| formula | symmetry | case | functional | remark | result |
|---|---|---|---|---|---|
| rhombohedral GeTe(11-20) with an α2-Ti3Al(10-10) overlayer | - | - | r2SCAN+rVV10 | this method failed a lab check: work of separation | ideal work of separation 2.57 J/m² |
| CsK2Na3I6 | C2/m, no. 12 | - | r2SCAN+rVV10 | - | absolute value of eQV_zz/h at the potassium nucleus 1.01 MHz; position of the highest-frequency peak in the potassium NQR spectrum 0.514 MHz |
| MgCrP4O12 | C2/c | - | r2SCAN+U | the magnetic order is undecided | magnetic moment 0.22 μB per atom |
| Ni4BC | P4/mmm, no. 123 | lattice fixed to that of Ag4BC | GGA-PBEsol | without LO-TO splitting | highest Γ-point phonon frequency 201 cm^-1 |
| KV2TeO8 | C2/m, no. 12 | - | r²SCAN | - | formation energy per atom -2.04 eV per atom |
| Sr2LaInTe4 | P2/m | - | r2SCAN and r2SCAN+rVV10 | - | highest polar LO phonon frequency 163 cm^-1 |
| RbCeS2 | R-3m, no. 166 | - | r2SCAN+rVV10 | - | effective mass of electrons 2.40 m_0 |
| orthorhombic SrBi2Ta2O9(100) with an α-Al(100) overlayer | - | - | r2SCAN+rVV10 | this method failed a lab check: work of separation | ideal work of separation 2.57 J/m² |
| C14H8Cl2CuO4 | P21/c, no. 14 | - | r2SCAN+rVV10 | - | magnetic moment 0.00 μB per atom |
| iron pyrite (FeS2) | - | (110) surface plane, top layer S, then Fe2S2 | r²SCAN | - | direction-averaged surface stress (tensile positive) 0.1 N/m |
| Sr3Ga2As4 | C2/m, no. 12 | lattice fixed to that of Sr3In2As4 | HSE | doubtful | calculated band gap 0.47 eV |
| Ni12InSn3 | P4/mmm | - | r²SCAN | - | formation energy per atom -0.11 eV per atom |
| Ag3Sc3SnSe8 | R-3m, no. 166 | - | r²SCAN | - | interband imaginary permittivity ε″ at 3 eV 6.7; interband imaginary permittivity ε″ at 5 eV 11 |
| rock-salt silicon carbide | - | - | r²SCAN | - | density of states within about 0.2 eV of the Fermi energy 0.111 states/eV per atom; ΔE relative to R3m 823.9 meV atom⁻¹ |
| indium monotelluride (InTe) | P63/mmc, no. 194 | temperature: 600, bands: hse06, carriers: holes, doping: 19 | strained cells' stresses (r2SCAN+rVV10) | - | longitudinal modulus used as AMSET input 40 GPa |
| SrMg2VF8 | Cmmm, no. 65 | - | r2SCAN+U | - | saturation magnetisation μ_0M_s 0.22 T |
| LiAgMn2Br6 | R3, no. 146 | - | r2SCAN+U+rVV10 | - | energy above hull (E_hull) 38 meV atom⁻¹; density 4.67 g cm⁻³ |
| Au3Cd | Pm-3m | - | r²SCAN | - | electric field gradient V_zz at Cd 0.00 ×10²¹ V/m² |
| CeFeRhSi2 | I-4m2, no. 119 | - | r²SCAN | - | electronic DOS at the Fermi energy 0.67 per eV per atom |
| SbAlCl6 | C2/m, no. 12 | biaxially strained by +0.5% in the (010) plane | CHGNet 0.3.0+D3(BJ) (machine-learned potential) | - | mean atomic volume 27.8 A^3/atom |
| KZrSnF7 | Pmna, no. 53 | - | r²SCAN | - | hole–LO-phonon Fröhlich coupling α_h 10.6; average LO phonon energy 46 meV |
| NaCeBr4 | C2/m, no. 12 | - | r2SCAN+rVV10 | - | electric field gradient V_zz at Na 0.39 ×10²¹ V/m²; Na quadrupolar asymmetry parameter η_Q 0.59; absolute value of eQV_zz/h at the sodium nucleus 0.992 MHz; position of the highest-frequency peak in the sodium NQR spectrum 0.524 MHz |
| SrGdCrO4 | I4mm | - | r²SCAN | - | T_MF 384 K; θ_CW -78 K; spin-wave bandwidth 70 meV; max. magnon speed 1.6 km/s |
| K6MgS4 | P63mc, no. 186 | - | r2SCAN+rVV10 | - | ⟨q_Bader⟩(K) 0.78 e; ⟨q_Bader⟩(Mg) 1.65 e; ⟨q_Bader⟩(S) -1.59 e |